V5S6 (P-31c) (at 300 K) was studied in r²SCAN, where its lattice thermal conductivity (a) equals 8.8 W/(m K), its lattice thermal conductivity (b) equals 8.8 W/(m K) and its lattice thermal conductivity (c) equals 12 W/(m K).
Mn2Se6V (C2/m, monoclinic) (T = 300 K) was studied in r2SCAN+rVV10 (remark: metallic, and in good metals electrons carry most of the heat; the lattice part leaves out scattering by electrons, so may be too high), where its lattice thermal conductivity (a) equals 3.4 W/(m K), its lattice thermal conductivity (b) equals 8.4 W/(m K) and its lattice thermal conductivity (c) equals 2.9 W/(m K).
alpha-trisodium phosphate (P-421c, tetragonal) (T = 300 K) was studied in r²SCAN, where its lattice thermal conductivity equals 1.0 W/(m K), its isotopically pure lattice thermal conductivity equals 1.0 W/(m K), its lattice thermal conductivity in 100 nm grains equals 1.0 W/(m K), its lattice thermal diffusivity equals 0.40 mm²/s and its isochoric heat capacity equals 2.52 MJ/(m³ K).
Within r2SCAN+rVV10, La2STe2 (Cmc21, orthorhombic) (T = 600 K) is found to have a lattice thermal conductivity of 0.89 W/(m K), an isotopically pure lattice thermal conductivity of 0.90 W/(m K), a lattice thermal conductivity in 100 nm grains of 0.76 W/(m K), a lattice thermal diffusivity of 0.72 mm²/s, an isochoric heat capacity of 1.24 MJ/(m³ K) and a heat capacity weighted anharmonic linewidth percent of frequency of 3.1.
CaGeO6Pt (P-31c, trigonal) (T = 600 K) was studied in r²SCAN, where its lattice thermal conductivity equals 4.5 W/(m K), its isotopically pure lattice thermal conductivity equals 4.5 W/(m K), its lattice thermal conductivity in 100 nm grains equals 3.6 W/(m K), its lattice thermal diffusivity equals 1.5 mm²/s, its isochoric heat capacity equals 3.07 MJ/(m³ K) and its heat capacity weighted anharmonic linewidth percent of frequency equals 3.0.
sodium orthoplumbate (P-1, triclinic) (T = 300 K) was studied in r²SCAN, where its lattice thermal conductivity equals 2.4 W/(m K), its isotopically pure lattice thermal conductivity equals 2.4 W/(m K), its lattice thermal conductivity in 100 nm grains equals 1.8 W/(m K), its lattice thermal diffusivity equals 1.1 mm²/s, its isochoric heat capacity equals 2.32 MJ/(m³ K) and its heat capacity weighted anharmonic linewidth percent of frequency equals 3.5.
Within r2SCAN+rVV10, BaS3SrZn (Pnma, orthorhombic) (T = 300 K) is found to have a lattice thermal conductivity (a) of 2.4 W/(m K), a lattice thermal conductivity (b) of 3.2 W/(m K) and a lattice thermal conductivity (c) of 2.0 W/(m K).
ClCuSeTe (P21/c, monoclinic) (T = 300 K) was studied in r2SCAN+rVV10, where its lattice thermal conductivity equals 1.3 W/(m K), its isotopically pure lattice thermal conductivity equals 1.3 W/(m K), its lattice thermal conductivity in 100 nm grains equals 0.94 W/(m K), its lattice thermal diffusivity equals 0.83 mm²/s, its isochoric heat capacity equals 1.59 MJ/(m³ K) and its heat capacity weighted anharmonic linewidth percent of frequency equals 2.9.
Within r²SCAN, Na2HPO3 (P21/c) (at 300 K) is found to have a lattice thermal conductivity of 1.8 W/(m K), an isotopically pure lattice thermal conductivity of 1.8 W/(m K), a lattice thermal conductivity in 100 nm grains of 1.6 W/(m K), a lattice thermal diffusivity of 0.80 mm²/s and an isochoric heat capacity of 2.30 MJ/(m³ K).
Within r²SCAN, Hg2P4SiSn (I-4, tetragonal) (T = 600 K) is found to have a lattice thermal conductivity of 0.87 W/(m K), an isotopically pure lattice thermal conductivity of 0.87 W/(m K), a lattice thermal conductivity in 100 nm grains of 0.62 W/(m K), a lattice thermal diffusivity of 0.50 mm²/s, an isochoric heat capacity of 1.73 MJ/(m³ K) and a heat capacity weighted anharmonic linewidth percent of frequency of 3.5.
FMnO3Sr2 (P4/nmm, tetragonal) (T = 300 K) was studied in r2SCAN+U, where its lattice thermal conductivity (a) equals 3.6 W/(m K), its lattice thermal conductivity (b) equals 3.6 W/(m K) and its lattice thermal conductivity (c) equals 1.7 W/(m K).
inverse spinel nickel manganite (Imma, orthorhombic) (T = 600 K) was studied in r2SCAN+U, where its lattice thermal conductivity equals 8.9 W/(m K), its isotopically pure lattice thermal conductivity equals 8.9 W/(m K), its lattice thermal conductivity in 100 nm grains equals 6.2 W/(m K), its lattice thermal diffusivity equals 2.5 mm²/s, its isochoric heat capacity equals 3.63 MJ/(m³ K) and its heat capacity weighted anharmonic linewidth percent of frequency equals 2.1.
CoGeLa2O6 (P21/c, monoclinic) (T = 300 K) was studied in r2SCAN+U, where its lattice thermal conductivity (a) equals 4.8 W/(m K), its lattice thermal conductivity (b) equals 3.9 W/(m K) and its lattice thermal conductivity (c) equals 4.3 W/(m K).
Within r²SCAN, O3-NaO2Sc (T = 300 K) is found to have a lattice thermal conductivity (a) of 15 W/(m K), a lattice thermal conductivity (b) of 15 W/(m K) and a lattice thermal conductivity (c) of 6.9 W/(m K).
Within r²SCAN, cadmium germanium nitride (I-42d, tetragonal) (T = 600 K) is found to have a lattice thermal conductivity of 12 W/(m K), an isotopically pure lattice thermal conductivity of 12 W/(m K), a lattice thermal conductivity in 100 nm grains of 5.4 W/(m K), a lattice thermal diffusivity of 4.1 mm²/s, an isochoric heat capacity of 2.90 MJ/(m³ K) and a heat capacity weighted anharmonic linewidth percent of frequency of 1.6.
Within r²SCAN, ordered Hf0.75Zr0.25O2 (I-42m, tetragonal) (T = 300 K) is found to have a lattice thermal conductivity (a) of 3.3 W/(m K), a lattice thermal conductivity (b) of 3.3 W/(m K) and a lattice thermal conductivity (c) of 2.9 W/(m K).
Within r²SCAN, AgCrS4Zr (Imma, orthorhombic) (T = 300 K) is found to have a lattice thermal conductivity (a) of 2.5 W/(m K), a lattice thermal conductivity (b) of 2.6 W/(m K) and a lattice thermal conductivity (c) of 1.6 W/(m K).
Within r²SCAN, Mg6O8Si (Fm-3m, cubic) (T = 600 K) is found to have a lattice thermal conductivity of 8.2 W/(m K), an isotopically pure lattice thermal conductivity of 8.3 W/(m K), a lattice thermal conductivity in 100 nm grains of 6.6 W/(m K), a lattice thermal diffusivity of 2.1 mm²/s, an isochoric heat capacity of 3.93 MJ/(m³ K) and a heat capacity weighted anharmonic linewidth percent of frequency of 2.5.
Mg(IO3)2 (P21) (at 300 K) was studied in r²SCAN, where its lattice thermal conductivity equals 2.5 W/(m K), its isotopically pure lattice thermal conductivity equals 2.5 W/(m K), its lattice thermal conductivity in 100 nm grains equals 1.9 W/(m K), its lattice thermal diffusivity equals 1.2 mm²/s, its isochoric heat capacity equals 2.12 MJ/(m³ K) and its heat capacity weighted anharmonic linewidth percent of frequency equals 2.4.
Within r²SCAN, beta-Si3N4 (P63/m) (at 300 K) is found to have a lattice thermal conductivity of 200 W/(m K), an isotopically pure lattice thermal conductivity of 210 W/(m K), a lattice thermal conductivity in 100 nm grains of 65 W/(m K), a lattice thermal diffusivity of 96 mm²/s, an isochoric heat capacity of 2.09 MJ/(m³ K) and a heat capacity weighted anharmonic linewidth percent of frequency of 0.17. In the lab, it shows a thermal conductivity of 30 W/(m K) (ceramic, hot-pressed with sintering aids).
ZnMnGa4Se8 (P-4) (at 300 K) was studied in r2SCAN+rVV10, where its lattice thermal conductivity equals 6.6 W/(m K), its isotopically pure lattice thermal conductivity equals 6.8 W/(m K), its lattice thermal conductivity in 100 nm grains equals 3.4 W/(m K), its lattice thermal diffusivity equals 4.1 mm²/s, its isochoric heat capacity equals 1.62 MJ/(m³ K) and its heat capacity weighted anharmonic linewidth percent of frequency equals 0.78.
Al2Cu2S3Se (C2, monoclinic) (T = 300 K) was studied in r²SCAN, where its lattice thermal conductivity equals 6.0 W/(m K), its isotopically pure lattice thermal conductivity equals 6.1 W/(m K), its lattice thermal conductivity in 100 nm grains equals 2.4 W/(m K), its lattice thermal diffusivity equals 3.2 mm²/s, its isochoric heat capacity equals 1.91 MJ/(m³ K) and its heat capacity weighted anharmonic linewidth percent of frequency equals 2.5.
Within r²SCAN, Al2CaP2 (P63/mmc, hexagonal) (T = 300 K) is found to have a lattice thermal conductivity (a) of 18 W/(m K), a lattice thermal conductivity (b) of 18 W/(m K) and a lattice thermal conductivity (c) of 12 W/(m K).
P6Sn2Sr5 (Pbam, orthorhombic) (T = 600 K) was studied in r2SCAN+rVV10, where its lattice thermal conductivity equals 1.6 W/(m K), its isotopically pure lattice thermal conductivity equals 1.6 W/(m K), its lattice thermal conductivity in 100 nm grains equals 1.3 W/(m K), its lattice thermal diffusivity equals 1.0 mm²/s, its isochoric heat capacity equals 1.52 MJ/(m³ K) and its heat capacity weighted anharmonic linewidth percent of frequency equals 3.4.